First-principles data

## Mn2NiPtSb2 [R3m]
r2SCAN results
lowest antisite pair formation energy: -0.02 eV

## CaAgSn2 [Cmcm]
r2SCAN results
electronic density of states at the Fermi level N(E_F): 0.36 per eV per atom